OsP<sub>8</sub>Ru in P-31c
functional: r2SCAN meta-GGA
formation energy per atom: -0.28 eV per atom

LiO<sub>6</sub>SbTl<sub>2</sub> in R3
functional: r2SCAN meta-GGA
Sb–O nearest-neighbor distance: 1.98 Å
Li–O nearest-neighbor distance: 2.07 Å
Tl–O nearest-neighbor distance: 2.18 Å

Cr8B in I4/mmm
functional: r2SCAN meta-GGA
largest local moment: 2.90 Bohr magnetons
saturation magnetization: 0.09 T
absolute value of the spin polarization at E<sub>F</sub>: 62 %
min(E<sub>non</sub>-FM) − E<sub>FM</sub>: -244 meV per magnetic atom

NiPt2Au in P4mm
functional: r2SCAN meta-GGA
ħω_p (intraband, unscreened): 6.33 eV
lowest of the three principal unscreened plasma energies: 5.64 eV
−ε′/ε″ (633 nm): 0.83
solar-weighted absorptance of an optically thick sample: 27 %
T<sub>lum</sub> (film thickness 10 nm): 23 %
width of the hyperbolic region: 0.00 eV

SrNiTeO6 in P312, +3.6% biaxial strain in the (0001) plane, other dimensions held
functional: r2SCAN meta-GGA
lowest optical-branch frequency at the BZ center (negative for an imaginary mode): 108.9 cm⁻¹
one-third of the trace of the high-frequency dielectric tensor: 4.971
mean long-wavelength refractive index: 2.230

Ge<sub>2</sub>N<sub>9</sub>Ti<sub>6</sub> in R-3m
functional: r2SCAN meta-GGA
formation energy per atom: -1.40 eV per atom

As<sub>3</sub>CuIr<sub>4</sub>La<sub>2</sub> in P-4m2
functional: r2SCAN meta-GGA
D(E<sub>F</sub>) with spin-orbit interaction: 0.35 per eV per atom

Ag2ZnIn2S5 in Cm, In on Zn's site
functional: HSE06 hybrid DFT
(0/+1) donor level above the valence band: 1.22 eV
(0/+1) donor level below the conduction band: 0.02 eV